Simulation summary

tetragonal Ag$_2$CoSnS$_4$ in I-4, +1% biaxial strain in the (001) plane
functional: r²SCAN
perpendicular strain ε$_⊥$ along the (001) normal: -1.487 %

tetragonal Ta$_3$Ru in P4/mmm, +0.75% biaxial strain in the (001) plane
functional: r²SCAN
perpendicular strain ε$_⊥$ along the (001) normal: -0.702 %